Computed values

Q: What does DFT (r2SCAN) give for N6NbTaTh2 [P2_1/c, no. 14]?
A: The distance to the next valence band is 0.00 eV.

Q: What does r2SCAN+rVV10 give for Cr (110) in contact with MgF2 (110) (rutile type) (remark: this method failed a lab check: a work of adhesion's change between two substrates)?
A: The work of separation is 0.84 J/m², the work of adhesion (at most twice the metal's surface energy) is 0.84 J/m² and the contact angle is 137 degrees.

Task: estimate the DFT (r2SCAN) result for Al2LiTa [P4/mmm, no. 123].
Answer: density 6.56 g/cm³, energy above competing phases 85 meV/atom, cohesive energy 4.37 eV/atom and states at Fermi level 0.27 per eV per atom

Q: What does DFT (r2SCAN) give for AgBGeO4 [I-4, no. 82]?
A: The highest polar longitudinal frequency is 1037 cm-1.

Q: What does DFT (r2SCAN) give for the 119Sn Mössbauer spectrum of CoCuSn4 [P4/mmm, no. 123]?
A: The isomer shift against CaSnO3 or SnO2 (Sn) is 2.04 mm/s, the quadrupole splitting (Sn) is 0.68 mm/s, the field gradient Vzz (Sn) is -7.29 ×10²¹ V/m² and the field gradient's asymmetry (Sn) is 0.91.

Q: What does r2SCAN+U give for V4O9 [Pnma]?
A: The bulk modulus is 117 GPa.

Task: estimate the hybrid DFT (HSE06) result for CSi4Sn [Imm2, no. 44] (at 4 GPa).
Answer: calculated band gap 0.00 eV

Q: What does DFT (PBEsol) give for Ge3Y4 [I-43d, no. 220]?
A: The density is 5.71 g/cm³, the energy above competing phases is -10 meV/atom and the states at Fermi level is 0.09 per eV per atom.

Q: What does DFT (r2SCAN) give for GaMg3Ni2 [Fd-3m, no. 227]?
A: The electrons per atom (filled shells, Ni 3d) is 9.0, the band centre from the Fermi level (filled shells, Ni 3d) is -1.74 eV, the electrons per atom (filled shells, Ga 4s) is 1.5, the band centre from the Fermi level (filled shells, Ga 4s) is -7.04 eV, the electrons per atom (filled shells, Ga 4p) is 3.1 and the band centre from the Fermi level (filled shells, Ga 4p) is -3.54 eV.

Q: What does r2SCAN+rVV10 shifted to the HSE06 gap give for Ba5Bi2 [C2/c, no. 15]?
A: The refractive index at long wavelengths is 4.83, the electronic permittivity is 23.3, the refractive index at 589 nm is 3.20, the birefringence at long wavelengths is 0.279, the birefringence at 589 nm is 0.461 and the onset of direct absorption at 1 per μm is 0.19 eV.

Q: What does DFT (r2SCAN) give for YPt3Al9 [R32]?
A: The mean Bader charge (Y) is 1.58 e and the mean Bader charge (Al) is 1.48 e.

Task: estimate the r2SCAN+rVV10 with HSE06 band edges result for N replacing O (N_{O}) in C10H12La2O16 [P2_1/c, no. 14] (Wyckoff 4e, x = 0.03, y = 0.7, z = 0.1, equilibrated with the competing phases the compound would decompose into).
Answer: formation energy with Fermi level at valence band top (charge +1) -0.60 eV, formation energy with Fermi level at valence band top (charge 0) 1.82 eV and formation energy with Fermi level at valence band top (charge -1) 5.17 eV